Calculated properties

With r2SCAN, we obtain for TmNi2B2C (I4/mmm) a Vzz at the Ni nucleus of 2.37 ×10²¹ V/m², a Ni quadrupolar asymmetry parameter ηQ of 0.00, a magnitude of CQ(Ni) of 9.29 MHz, a highest pure quadrupole resonance frequency of nickel of 4.65 MHz, a Vzz at the B nucleus of -1.32 ×10²¹ V/m² and a B quadrupolar asymmetry parameter ηQ of 0.00. With r2SCAN, we obtain for Mn3Au11 (C2/m) a DOS within ~0.4 eV of EF of 0.271 states/eV per atom, a spin polarization near the Fermi level of -5.68 % and a largest atomic spin magnetic moment of 4.088 Bohr magnetons. With r²SCAN shifted to the HSE06 gap, we obtain for HfZrO4 (P21/c) an absorption threshold for vertical transitions at α = 1 μm⁻¹ of 5.95 eV, a calculated absorption threshold measured from the band-gap energy of 0.58 eV, an absorption threshold for vertical transitions at α = 10 μm⁻¹ of 6.25 eV, a 589 nm absorption coefficient due to k-conserving transitions of 0.00 per μm and an ideal solar conversion efficiency of a 0.5 micron thick PV cell without phonon-assisted absorption of 0.0 %. With r²SCAN+rVV10, we obtain for orthorhombic ZnGeN2(100)/hexagonal MoTe2(0001) a separation work of 0.500 J/m2, a shortest distance across the interface of 3.15 Å and an interface dipole of 0.374 eV. Calculations on the (100) face of Ca4LaSe5 (I4/mmm) (8.3 Å thick film) with HISS (remark: doubtful) yield a DOS within ~0.2 eV of EF of 0.252 states/eV per atom. With r2SCAN, we obtain for CuAlTeSe (Cc) a bulk modulus B of 63 GPa. With r2SCAN, we obtain for Ba2CuAu (Pmc2_1) a modulus of rigidity (G) of 12.1 GPa, an E of 31.5 GPa, a Poisson coefficient of 0.30, a ρ of 6.76 g/cc, a bulk modulus of elasticity of 25.1 GPa and an A^U of 0.50. With r2SCAN, we obtain for Hf3CuAu2Zn3 (P-62m) a spectral extent of optical hyperbolicity of 0.15 eV and an average interband dielectric loss factor ε″ over the 800–2500 nm band of 32. With PBEsol, we obtain for BaSrRhNiO6 (F-43m) a bulk modulus B of 142 GPa. Calculations on ZrNbC (P-62m) with SCAN+rVV10 yield a DOS within ~0.2 eV of EF of 0.757 states/eV per atom. Calculations on P3121 Te(10-10) on P-3m1 La2O2Se(0001) with r²SCAN+rVV10 yield a separation work of 0.384 J/m2, a shortest distance across the interface of 2.51 Å and an interface dipole of 0.356 eV. Calculations on a-Nb2O5-Ta2O5-HfO2 (33.9 mol% Ta2O5 and 16.5 mol% HfO2, balance Nb2O5) with r²SCAN+rVV10 (remark: a learned potential made the glass; this method failed its lab check; its conductivities tend to be low) yield an Allen-Feldman thermal conductivity at 600 K of 0.825 W/(m·K). With r²SCAN with HSE06 band edges, we obtain for a missing potassium atom in KNaS (Pnma) (under the most favorable growth conditions for the defect) (remark: further charges may be stable) a formation energy for EF in the middle of the band gap of 0.15 eV. Calculations on Sn4HgS5 (R-3m) with HSE06 yield a calculated Eg of 0.26 eV. Calculations on V2WFe (Pmma) with r2SCAN yield a W-site μ_spin magnitude (incl. SOC) of 0.22 Bohr magnetons, a Fe-site μ_spin magnitude (incl. SOC) of 2.34 Bohr magnetons and a net spin moment with SOC of 0.68 μB per formula unit. With r2SCAN, we obtain for SrRuRhSb2 (I-4m2) an orbital-resolved DOS at EF for Sr 4d (eV⁻¹ per Sr atom) of 0.38, an orbital-resolved DOS at EF for Ru 4d (eV⁻¹ per Ru atom) of 0.60, an orbital-resolved DOS at EF for Rh 4d (eV⁻¹ per Rh atom) of 0.35, an orbital-resolved DOS at EF for Sb 5s (eV⁻¹ per Sb atom) of 0.049 and an orbital-resolved DOS at EF for Sb 5p (eV⁻¹ per Sb atom) of 0.29. Calculations on NiRhZn2 (P4/mmm) with r2SCAN yield a volume-normalised absorption cross-section of a small spherical particle in water over 400–700 nm of 20 μm²/μm³ and a volume-normalised absorption cross-section of a small spherical particle in water over 700–1350 nm of 5.7 μm²/μm³. Calculations on C2H12F6N2O6P2U2 (P-1) with r²SCAN+rVV10 yield a C24 of -8.8 GPa, a C25 of -6.7 GPa, a C26 of -7.8 GPa, a C34 of -1.6 GPa, a C35 of 1.4 GPa and a C36 of 4.1 GPa. Calculations on Sc2Rh3Pd3 (Pmmm) with r2SCAN yield a Bader partial charge averaged over Sc sites of 1.63 e, a Bader partial charge averaged over Rh sites of -0.54 e and a Bader partial charge averaged over Pd sites of -0.54 e. Calculations on Au5SnGe (P4/mmm) with r2SCAN (remark: metallic, and in good metals electrons carry most of the heat) yield a bulk/shear modulus ratio of 11.2, a vl of 2.87 km/s, a sound velocity vT (shear mode) of 0.81 km/s, a mean sound velocity vm of 0.92 km/s, a Debye characteristic temperature of 103 K and a lower limit of lattice thermal conductivity of 0.35 W/(m·K). Calculations on Ca2YRuO6 (Pc) with r2SCAN yield a Néel transition temperature of 15 K, a TMF of 33 K, a ΘCW of -89 K, a width of the magnon spectrum of 7.2 meV, a maximum magnon velocity v_max of 3.4 km/s and a lowest spin-wave speed c_min of 2.7 km/s. Measurements on Ca2YRuO6 (double perovskite, P21/c) find a Néel temperature of 14 K. Calculations on BiCdInBr6 (P-31c) with r²SCAN+rVV10 yield a Vzz at the In nucleus of -0.24 ×10²¹ V/m², an In quadrupolar asymmetry parameter ηQ of 0.00, a magnitude of CQ(In) of 4.50 MHz, a highest pure quadrupole resonance frequency of indium of 0.750 MHz, a Vzz at the Br nucleus of -20.8 ×10²¹ V/m² and a Br quadrupolar asymmetry parameter ηQ of 0.50. Calculations on selenium on the tungsten site in ordered W0.5Mo0.5Se2 (P-6m2) (under the most favorable growth conditions for the defect) with r²SCAN+rVV10 with HSE06 band edges (remark: further charges may be stable) yield a formation energy at the VBM for charge state +2 of 3.38 eV, a formation energy at the VBM for charge state +1 of 3.08 eV, a formation energy at the VBM for charge state 0 of 3.00 eV, a formation energy at the VBM for charge state -1 of 3.88 eV and a formation energy at the VBM for charge state -2 of 5.64 eV. With r²SCAN+D3(BJ), we obtain for a sheet of TaWReS6 (Cm) (3 layers) a cleavage energy Ecl of 0.48 J/m2. Calculations on ZrTaMo3 (Fmm2) with PBEsol yield a volume per atom of 16.7 A^3/atom. With r2SCAN, we obtain for Ti3GeC (Cmcm) a ρ of 5.47 g/cc, a formation energy ΔEcp relative to the most competing phases of -13 meV per atom, an energy of cohesion of 5.97 eV per atom and an electronic density of states at the Fermi level N(EF) of 0.61 per eV per atom. Calculations on NbFe2In (Fm-3m) (-1% (110) biaxial strain) with MACE-MPA-0 (machine-learned potential) (remark: without LO-TO splitting) yield an ω_max(Γ) of 217 cm⁻¹. With r2SCAN, we obtain for K2Zr(BO3)2 (R-3m) an O c-axis RMS displacement at 298 K of 0.131 Å and a root-mean-square displacement of oxygen perpendicular to the c axis at 298 K of 0.088 Å. With r2SCAN, we obtain for NiPt5 (Cmmm) (remark: elastically unstable) a C11 of 465 GPa, a C12 of 182 GPa, a C13 of 177 GPa, a C22 of 398 GPa, a C23 of 96.2 GPa and a C33 of 411 GPa. With r2SCAN, we obtain for Ca2MgRuO6 (C2/m) a logarithmic volume derivative of the magnetic moment of 0.07 and a bulk modulus of elasticity of 145 GPa. With r²SCAN with HSE06 band edges, we obtain for barium at the potassium position in K3VO3S (P2_1/m) (crystallographic site 2e at (0.26, 0.25, 0.5), synthesis conditions most favoring the defect) (remark: further charges may be stable) a formation energy for EF in the middle of the band gap of -0.27 eV. With r²SCAN+rVV10 with HSE06 band edges, we obtain for antimony at the tin position in CaSn2F6 (P-1) (crystallographic site 2i, (x, y, z) = (0.49, 0.24, 0.13)) (remark: further charges may be stable) a no-phonon line energy for hole trapping by the defect in charge state -1 of 3.04 eV, a reorganization energy for hole capture by the q = -1 defect of 1.13 eV, a mean phonon energy ħω for hole capture at q = -1 of 32 meV, a lower bound on the Huang–Rhys factor S for hole capture in charge state -1 of 35.5, a classical activation barrier to radiationless hole capture at a centre of charge -1 of 0.81 eV and an emission peak energy for radiative hole capture in charge state -1 of 1.91 eV.